Mo3S4Se2 (Cm) | r2SCAN+rVV10 | unit-cell volume 352.0 Å³ | number of atoms in the cell 18